Calculated properties

## F6 Hf1 Mg1 (space group P4/mmm, tetragonal)
PBE0 results
calculated minimum direct energy gap: 8.27 eV
theoretical density: 4.06 g/cc
energy above the lowest-energy combination of other phases: 87 meV atom⁻¹

## cubic Cs2TiI6
hybrid DFT (HSE06) results
calculated minimum direct energy gap: 1.82 eV

## In1 O6 Pb2 Ta1 (space group R3, rhombohedral)
hybrid DFT (HSE06) results
calculated minimum direct energy gap: 4.05 eV
theoretical density: 9.62 g/cc
energy above the lowest-energy combination of other phases: 45 meV atom⁻¹

## Tl2Pt3S4 (space group C2/m)
r2SCAN+rVV10 results
calculated minimum direct energy gap: 1.07 eV

## Ba3 Bi3 La1 (space group R3c, rhombohedral)
hybrid DFT (HSE06) results
calculated minimum direct energy gap: 1.02 eV

## rutile MnF2 (space group P42/mnm)
hybrid DFT (HSE06) results
calculated minimum direct energy gap: 4.87 eV
experimental value: band gap = 9.0 eV (rutile)

## Cl4 I2 Rb2 Te1 (space group C2/m, monoclinic)
hybrid DFT (HSE06) results
calculated minimum direct energy gap: 2.85 eV

## AcAl11SiO17N2 (space group P63mc)
hybrid DFT (HSE06) results
calculated minimum direct energy gap: 6.00 eV